Co2OF3 (P-3m1)
functional: r2SCAN+rVV10
magnetic moment: 0.00 Bohr magnetons per atom

CrTiO3 (P-1)
functional: r2SCAN+rVV10
site magnetic moment (max.): 2.35 Bohr magnetons
Js: 0.00 T
FM stabilisation energy against the most favourable competing order: -48.9 meV per magnetic atom